Simulation summary

At the SCAN+rVV10 level, tetragonal RbCs₃S₂ (space group P4̄m2) shows a hole effective mass (harmonic mean over directions) of 2.145 m_e.